Crystal	Symmetry	Method	Volume [Å³ per atom]
Mg8Cd7SnTe4Se12	P1	HSEsol	29